At the AMSET without the carriers' screening of phonons (r2SCAN's bands fitted to HSE06's, with spin-orbit coupling) level, alpha-SnTe (temperature: 300, bands: hse06, carriers: holes, doping: 19) shows a share of polar phonons in the pure crystal's scattering of holes at 300 K of 76 %, a rate at which polar phonons scatter holes in the pure crystal at 300 K of 19.1 per ps, a conductivity with 10¹⁹ holes per cm³ at 300 K by AMSET of 776 S/cm and a Seebeck coefficient with 10¹⁹ holes per cm³ at 300 K by AMSET of 178 μV/K.